NbGa<sub>2</sub>S<sub>2</sub> [No. 160]
functional: DFT (LDA)
D<sub>calc</sub>: 5.35 g cm⁻³
electronic density of states at the Fermi level N(E<sub>F</sub>): 0.32 per eV per atom

IrSc<sub>2</sub>Li [No. 123]
functional: DFT-PBEsol
D<sub>calc</sub>: 6.35 g cm⁻³
electronic density of states at the Fermi level N(E<sub>F</sub>): 0.81 per eV per atom

SnInPd [No. 62]
functional: DFT-r2SCAN
D<sub>calc</sub>: 8.50 g cm⁻³
energy relative to competing phases: -14 meV/atom
atomisation energy per atom: 3.69 eV per atom
electronic density of states at the Fermi level N(E<sub>F</sub>): 0.34 per eV per atom

LiPbInO4 [Imma]
functional: DFT-r2SCAN
D<sub>calc</sub>: 6.88 g cm⁻³
energy relative to competing phases: 11 meV/atom
atomisation energy per atom: 4.13 eV per atom

cubic yttria
functional: DFT-r2SCAN
D<sub>calc</sub>: 5.02 g cm⁻³
energy relative to competing phases: -552 meV/atom
atomisation energy per atom: 7.22 eV per atom
expt.: density 5.01 g/cm³ (cubic, Mn2O3 type, X-ray cell dimensions), cohesive energy 7.2726 eV per atom (cubic, 0 K)

NbFe<sub>2</sub>Li<sub>2</sub>O<sub>6</sub> [No. 1]
functional: r2SCAN+U
D<sub>calc</sub>: 4.73 g cm⁻³

orthorhombic dicalcium silicide [No. 62]
functional: LAK
D<sub>calc</sub>: 2.19 g cm⁻³
energy relative to competing phases: 19 meV/atom
expt.: density 2.12 g/cm³ (X-ray density)

In<sub>3</sub>Li<sub>2</sub> [No. 139]
functional: DFT-r2SCAN
D<sub>calc</sub>: 5.59 g cm⁻³
atomisation energy per atom: 2.33 eV per atom
electronic density of states at the Fermi level N(E<sub>F</sub>): 0.335 per eV per atom

Gd2U14O31 [Fmm2]
functional: r2SCAN+U
D<sub>calc</sub>: 10.45 g cm⁻³

Mo<sub>3</sub>InSe<sub>3</sub> [No. 176]
functional: r2SCAN+rVV10
D<sub>calc</sub>: 6.92 g cm⁻³
energy relative to competing phases: 6 meV/atom
atomisation energy per atom: 4.61 eV per atom

TiRu<sub>2</sub>Si [No. 225]
functional: DFT-r2SCAN
D<sub>calc</sub>: 8.72 g cm⁻³
atomisation energy per atom: 6.45 eV per atom

VCr<sub>2</sub>S<sub>3</sub> [No. 193]
functional: r2SCAN+rVV10
D<sub>calc</sub>: 4.41 g cm⁻³
energy relative to competing phases: 37 meV/atom
atomisation energy per atom: 4.62 eV per atom
electronic density of states at the Fermi level N(E<sub>F</sub>): 0.42 per eV per atom

SnCaAs [No. 129]
functional: DFT-r2SCAN
D<sub>calc</sub>: 4.99 g cm⁻³
energy relative to competing phases: 226 meV/atom
atomisation energy per atom: 3.37 eV per atom
electronic density of states at the Fermi level N(E<sub>F</sub>): 0.42 per eV per atom

CoO<sub>3</sub>H<sub>3</sub> [No. 19]
functional: r2SCAN+U+rVV10
D<sub>calc</sub>: 4.10 g cm⁻³
energy relative to competing phases: 10 meV/atom
expt.: CoO3H3 (phase not stated): density 4.46 g/cm³

ScInN<sub>2</sub> [No. 115]
functional: DFT-PBEsol
D<sub>calc</sub>: 5.253 g cm⁻³
avg. NN distance r<sub>NN</sub>: 2.110 Å
a-axis length: 3.499 Å
lattice constant c: 4.848 Å
Sc-site bond length averaged over the 4 nearest neighbours: 2.092 Å

HgLu<sub>2</sub>Te<sub>4</sub> [No. 164]
functional: r2SCAN+rVV10
D<sub>calc</sub>: 7.38 g cm⁻³
energy relative to competing phases: 87 meV/atom
atomisation energy per atom: 3.91 eV per atom

K<sub>6</sub>Po<sub>2</sub>Te [No. 129]
functional: r2SCAN+rVV10
D<sub>calc</sub>: 3.09 g cm⁻³
energy relative to competing phases: 4 meV/atom
atomisation energy per atom: 2.55 eV per atom

SnMnN<sub>2</sub> [No. 33]
functional: r2SCAN+rVV10
D<sub>calc</sub>: 6.02 g cm⁻³
energy relative to competing phases: 114 meV/atom
atomisation energy per atom: 4.36 eV per atom

Ti2Ni5Pt [C2/c]
functional: DFT-r2SCAN
D<sub>calc</sub>: 10.03 g cm⁻³
energy relative to competing phases: 13 meV/atom
atomisation energy per atom: 5.34 eV per atom
electronic density of states at the Fermi level N(E<sub>F</sub>): 0.15 per eV per atom

Hg<sub>3</sub>Se<sub>2</sub>Cl<sub>2</sub> [No. 199]
functional: r2SCAN+rVV10
D<sub>calc</sub>: 7.42 g cm⁻³
energy relative to competing phases: -61 meV/atom
atomisation energy per atom: 2.05 eV per atom
expt.: density 7.65 g/cm³ (cubic, X-ray density)

FeMn<sub>2</sub>VB [No. 63]
functional: DFT-r2SCAN
D<sub>calc</sub>: 6.63 g cm⁻³
energy relative to competing phases: 45 meV/atom
atomisation energy per atom: 4.72 eV per atom
electronic density of states at the Fermi level N(E<sub>F</sub>): 0.45 per eV per atom

MoTi [No. 74]
functional: DFT-r2SCAN
D<sub>calc</sub>: 7.48 g cm⁻³
atomisation energy per atom: 5.27 eV per atom
electronic density of states at the Fermi level N(E<sub>F</sub>): 1.11 per eV per atom

CaLiSb [No. 62]
functional: r2SCAN+rVV10
D<sub>calc</sub>: 3.86 g cm⁻³
atomisation energy per atom: 3.32 eV per atom

K4Cr3O6Cl7 [P-1]
functional: DFT-r2SCAN
D<sub>calc</sub>: 2.16 g cm⁻³
atomisation energy per atom: 3.84 eV per atom

PH<sub>6</sub>N [No. 8]
functional: r2SCAN+D4
D<sub>calc</sub>: 0.96 g cm⁻³

Hf<sub>3</sub>Ac<sub>2</sub>O<sub>9</sub> [No. 51]
functional: DFT-r2SCAN
D<sub>calc</sub>: 9.06 g cm⁻³
atomisation energy per atom: 7.49 eV per atom

tantalum oxyphosphate (TaO(PO<sub>4</sub>)) [No. 14]
functional: DFT-r2SCAN
D<sub>calc</sub>: 5.45 g cm⁻³
atomisation energy per atom: 6.44 eV per atom

PdPtP4 [P21/c]
functional: r2SCAN+rVV10
D<sub>calc</sub>: 7.05 g cm⁻³
energy relative to competing phases: 65 meV/atom
atomisation energy per atom: 4.71 eV per atom

CdNi<sub>2</sub>Mg<sub>5</sub>Sm<sub>2</sub> [No. 83]
functional: DFT-r2SCAN
D<sub>calc</sub>: 5.09 g cm⁻³
energy relative to competing phases: 30 meV/atom
electronic density of states at the Fermi level N(E<sub>F</sub>): 0.60 per eV per atom

FeCaGe [No. 129]
functional: DFT-r2SCAN
D<sub>calc</sub>: 4.65 g cm⁻³
atomisation energy per atom: 3.95 eV per atom
electronic density of states at the Fermi level N(E<sub>F</sub>): 0.017 per eV per atom

lithium azide (LiN<sub>3</sub>) [No. 12]
functional: DFT-r2SCAN
D<sub>calc</sub>: 1.90 g cm⁻³
atomisation energy per atom: 4.15 eV per atom
expt.: density 1.83 g/cm³ (298 K)

InLi<sub>3</sub>Cs<sub>2</sub>O<sub>4</sub> [No. 72]
functional: DFT-r2SCAN
D<sub>calc</sub>: 4.81 g cm⁻³
energy relative to competing phases: 24 meV/atom
atomisation energy per atom: 3.73 eV per atom